rSCAN gives SrAg2Te2 [P-3m1] a cell volume V (Z = 1) of 147.2 Å³ and a volume per atom of 29.44 Å³.